Simulation summary

Within r2SCAN+D4, PbSiO3 in P2/c is found to have a unit cell volume of 886.8 Å³ and a number of atoms in the cell of 60.

Within PBEsol, IrPt₂NiAl₄ in Cmmm, no. 65 is found to have a unit cell volume (16 atoms) of 214.8 Å³.

Cs₂Ni₃Se₄ in Fmmm, no. 69 was studied in PBE, where its unit cell volume equals 1027 Å³, its number of formula units Z equals 4 and its volume per atom equals 28.53 Å³.

Ho₃NiAl₁₀ in Pmmm, no. 47 was studied in PBE, where its unit cell volume (Z = 1) equals 274.4 Å³.